Crystal & Symmetry & System & Theory & Remark & Result \\
\hline
NaGaCr$_2$O$_8$ (001) surface & No. 12 & outermost layer half a layer of Na, subsurface O, from the bulk band edges & HSE06 & - & surface ionization energy 7.2 eV \\
Mn2SnS6 & C2/m & sheet, 1 layer & PBEsol+SOC & - & surface ionization energy 6.1 eV \\
La2OS2 & Cmc21 & (010) surface, 22.9 Å film & HISS+SOC & - & surface ionization energy 5.6 eV \\
KLiZnO$_2$ (110) surface & No. 12 & 9.4 Å thick film & r2SCAN & - & surface ionization energy 3.9 eV \\
SnPtO$_4$ (110) surface & No. 109 & 11.6 Å thick film & LDA & - & surface ionization energy 6.9 eV \\
Mn$_2$Ag$_2$AlS$_6$ (010) surface & No. 12 & 10.1 Å thick film & r2SCAN & - & surface ionization energy 5.5 eV \\
Cs$_2$MnCl$_6$ (110) surface & No. 225 & 7.2 Å thick film & PBEsol & - & surface ionization energy 6.8 eV \\
LiAlC (011) surface & No. 62 & - & r2SCAN & - & surface ionization energy 3.1 eV \\
Cd$_3$TeSe$_2$ (001) surface & No. 43 & outermost layer half a layer of Cd, subsurface TeSe$_2$, from the bulk band edges & HSE06 & - & surface ionization energy 5.7 eV \\
AgCoCl3 & - & neutral Cl vacancy (site 1 of 3) in a sheet, 20-atom cell & r2SCAN & not the ground state; doubtful & ionization energy 6.1 eV \\
Zr$_2$OsPtSb$_2$ (001) surface & No. 115 & - & r2SCAN & - & surface ionization energy 3.9 eV \\
Zn2SnTe4 & Pmn21 & (110) surface & r2SCAN+rVV10 & - & surface ionization energy 5.4 eV \\
Gd$_{11}$Y$_5$O$_{24}$ (110) surface & No. 5 & outermost layer YO$_3$, subsurface 2 Gd, from the bulk band edges & r2SCAN & - & surface ionization energy 4.8 eV \\
lithium yttrium double tungstate (LiYW$_2$O$_8$) & No. 13 & (100) slab, outermost layer O, subsurface half a layer of Li and O, from the bulk band edges & HSE06 & - & surface ionization energy 8.3 eV \\
Mg$_6$SeS$_5$ (10$\bar{1}$) surface & No. 12 & outermost layer Mg$_6$SeS$_5$, subsurface Mg$_6$SeS$_5$, from the bulk band edges & HSE06 & - & surface ionization energy 5.8 eV \\
SrCa(O2)2 & C2 & (100) surface, ending in O over half a plane of O and SrCa, from the bulk band edges & HSE06 & - & surface ionization energy 7.7 eV \\
La$_2$PbI$_2$ & No. 166 & two-dimensional (2D) nanosheet, 2 ML & r2SCAN+D3(BJ) & - & surface ionization energy 4.5 eV \\
silicon ditelluride (SiTe$_2$) & - & two-dimensional (2D) nanosheet & HSE12 & - & ionization energy 5.9 eV \\
CaGa$_2$As$_2$O$_7$ (10$\bar{1}$4) surface & No. 155 & outermost layer O, subsurface Ga, O and O, from the bulk band edges & HSE06 & - & surface ionization energy 6.8 eV \\
Ca$_6$HfO$_8$ (210) surface & No. 225 & outermost layer O, subsurface Ca$_2$HfO$_2$, from the bulk band edges & r2SCAN & - & surface ionization energy 5.4 eV \\
skutterudite Co2Ge3S3 & R-3 & (11-20) surface, ending in half a plane of S over Ge, from the bulk band edges & r2SCAN & - & surface ionization energy 4.8 eV \\
VRuAs & F-43m & (111) surface, ending in As over Ru, from the bulk band edges & r2SCAN & - & surface ionization energy 5.3 eV \\
BiScV$_2$O$_8$ (11$\bar{2}$0) surface & No. 164 & outermost layer 2 O, subsurface BiScV$_2$O$_4$, from the bulk band edges & HSE06 & - & surface ionization energy 8.8 eV \\
Ge$_3$SeS$_2$ (001) surface & No. 11 & outermost layer S, subsurface Ge, from the bulk band edges & r2SCAN+rVV10 & - & surface ionization energy 5.1 eV \\